Computed values

DFT-r2SCAN gives a random substitutional alloy of Cu$_{0.625}$Zn$_{0.375}$WO$_{4}$ (P2/c) (remark: The cell didn't keep the structure that is given, since it was strained by 5%, so its values are those of a distorted form) an average length of the zinc–oxygen bonds in this structure of 2.13 angstrom and an average length of the copper–oxygen bonds in this structure of 2.10 angstrom.